## alpha-magnesium pyrovanadate, -1% uniaxial strain parallel to [010]
HSE results
largest Mg–ligand distance in the first coordination shell: 2.189 Å
strain averaged over the two transverse directions: 0.303 %